Computed values

Calculations on monoclinic Mn2Pd3Cu2 (C2/m, no. 12) with r2SCAN yield a plasma frequency of 4.04 eV, a rms Fermi velocity of 4.80 ×10⁵ m/s, a resistivity times mean free path of 16.3 ×10⁻¹⁶ Ω m², a lowest plasma frequency of 3.35 eV, a highest plasma frequency of 4.49 eV and a resistivity times mean free path along best axis of 12.1 ×10⁻¹⁶ Ω m².
With r2SCAN, we obtain for tetragonal CaMg2Pd3 (P4/mmm, no. 123) a reflectance (450 nm) of 55 %, a reflectance (550 nm) of 63 %, a reflectance (633 nm) of 67 % and a reflectance (650 nm) of 68 %.
With r2SCAN, we obtain for a monoclinic Y2IrGe2(20-1) slab (C2/m, no. 12) (outermost layer Y, subsurface YGe) a work function of 2.83 eV.
Calculations on orthorhombic Ca2Si with vdW-DF-cx yield a density of 2.25 g/cm³ and an energy above competing phases of -35 meV/atom. Experimentally, Ca2Si (Pnma) has a density of 2.12 g/cm³ (X-ray).
With r2SCAN, we obtain for HfZrFeIr (F-43m) a states at Fermi level with spin-orbit coupling of 0.37 per eV per atom and a cohesive energy with spin-orbit coupling of 6.25 eV/atom.
With r2SCAN+rVV10, we obtain for tetragonal Rb4MnS4 (P4_2/nmc, no. 137) a quadrupole coupling size (Mn) of 50.1 MHz, a highest NQR line (Mn) of 13.8 MHz, a field gradient Vzz (S) of 10.7 ×10²¹ V/m², a field gradient's asymmetry (S) of 0.49, a quadrupole coupling size (S) of 18.0 MHz and a highest NQR line (S) of 9.38 MHz.
Calculations on electron carriers in half-Heusler HfPdSn (F-43m, no. 216) with r2SCAN + SOC (remark: The undoped crystal's own electrons and holes change the coefficient by 10 μV/K or more up to 10¹⁹ per cm³ at 600 K and up to 10²⁰ at 900 K, and the second set's often at heavier doping and lower temperature too. Those values hang on the gap, and on giving electrons and holes the same relaxation time. HSE06 gives these bands a gap of 0.57 eV) yield a Seebeck coefficient at 600 K (doping 1e+18 per cm³) of -186 μV/K, a Seebeck coefficient at 600 K (doping 1e+19 per cm³) of -404 μV/K, a Seebeck coefficient at 600 K (doping 1e+20 per cm³) of -239 μV/K and a Seebeck coefficient at 600 K (doping 1e+21 per cm³) of -85 μV/K.
Calculations on cubic MgRhSb (F-43m, no. 216) with r2SCAN (remark: the crystal is unstable) yield an energy to give off solid Mg of 0.45 eV per Mg atom.
With r2SCAN, we obtain for Cr3Si on Si(001), with segregated Mg an interface energy of 1.69 J/m².
With r2SCAN, we obtain for monoclinic Y2ScNi2 (C2/m, no. 12) a resistivity times mean free path along worst axis of 40.6 ×10⁻¹⁶ Ω m².
Calculations on Fd-3m Ge (110) covered by P-4m2 Ga2AsP (112) [zincblende (110)], coincidence cell 2 with r2SCAN+rVV10 (remark: not checked against measurements) yield a valence offset (film less substrate) of -0.71 eV and a conduction offset (film less substrate) of 0.32 eV.
With PBEsol, we obtain for tetragonal LaLuCu2O2Te2 (P4mm, no. 99) a bulk modulus of 81 GPa.
With r2SCAN, we obtain for rhombohedral La2Ru3Ir (R-3m, no. 166) a field gradient Vzz (La) of -1.96 ×10²¹ V/m², a field gradient's asymmetry (La) of 0.00, a quadrupole coupling size (La) of 9.76 MHz, a highest NQR line (La) of 2.09 MHz and a field gradient Vzz (Ru) of -7.14 ×10²¹ V/m².
With r2SCAN+rVV10, we obtain for triclinic C12H11IO4 (P-1, no. 2) a calculated least direct gap of 2.68 eV and a calculated band gap with spin-orbit coupling of 2.58 eV.
Calculations on cubic In3Br4 (Pm-3m, no. 221) (nonmagnetic calculation) with r2SCAN+rVV10 yield a volume of 33.5 Å³ per atom.
Calculations on monoclinic GdO(OH) (P2_1/m, no. 11) with r2SCAN shifted to the HSE06 gap yield an onset of direct absorption at 1 per μm of 5.97 eV, a calculated onset above band gap of 0.47 eV, an onset of direct absorption at 10 per μm of 6.20 eV, a direct absorption at 589 nm of 0.00 per μm and an efficiency of an ideal solar cell 0.5 μm thick by direct absorption of 0.0 %.